Calculated properties

* Al₂Sn₂S₅ in Pna2₁: r2SCAN meta-GGA shear elastic modulus 16.6 GPa, modulus of elasticity 41.1 GPa, Poisson's ratio 0.24, ρ_calc 3.44 g/cm3, bulk modulus of elasticity 26.4 GPa, universal elastic anisotropy (AU) 0.59
* LaRuPbSi in P2₁/m, uniaxial [010] strain of -1%: HSE06 hybrid DFT DOS near EF (about ±0.2 eV) 0.302 states/eV per atom, E_strained − E_unstrained 1.067 meV atom⁻¹, uniaxial stress σ (positive in tension) -1.341 GPa
* Sr₃Pd₄Sn₂ in C2/m: r2SCAN meta-GGA zz component of the Sn electric-field-gradient tensor in its principal axis system 9.50 ×10²¹ V/m², EFG asymmetry (Sn) 0.14
* LaNiGe₂(001) slab in Pnma, d_slab = 10.5 Å: r2SCAN meta-GGA surface energy σ 1.23 J m-2
* Zr₂MoAl in P4/mmm: r2SCAN meta-GGA CIE L* 77, color coordinate a* 2, CIE 1976 b* coordinate -5, CIE 1976 a,b chroma 6
* Ba2SrO3 in P-3m1: r2SCAN meta-GGA rms thermal displacement of Ba atoms parallel to c at 298 K 0.094 Å, u_rms,⊥c(Ba, 298 K) 0.091 Å, rms thermal displacement of Sr atoms parallel to c at 298 K 0.084 Å, u_rms,⊥c(Sr, 298 K) 0.090 Å, rms thermal displacement of O atoms parallel to c at 298 K 0.106 Å, u_rms,⊥c(O, 298 K) 0.106 Å
* Bi₂SbTe₅ in C2/m: r²SCAN+rVV10 ΔEf -0.19 eV atom⁻¹
* Nb₂TaMo in Cmm2: MACE-MPA-0 (machine-learned potential) (remark: without LO-TO splitting) ω_max(Γ) 207 cm⁻¹
* Sc₂PdCu in P4/mmm: r2SCAN meta-GGA bulk modulus B 108 GPa
* Ca3B2N4 in Immm: r²SCAN shifted to the HSE06 gap refractive index at 589 nm for light polarized along a 1.96, n (E ∥ b, λ = 589 nm) 2.01, refractive index for 589 nm light polarised parallel to the c-axis 2.31
* CoSeO3·H2O in P21/c: r²SCAN+U+rVV10 single-crystal elastic constant C44 15.0 GPa, single-crystal elastic constant C55 15.6 GPa, single-crystal elastic constant C66 25.2 GPa, single-crystal elastic constant C15 -0.2 GPa, single-crystal elastic constant C25 3.0 GPa, single-crystal elastic constant C35 -3.0 GPa
* Ba₃Sc₂F₁₂ in P4/mbm: r2SCAN meta-GGA effective mass of conduction electrons within the a–b plane 16 m₀, electron effective mass along c 11 m₀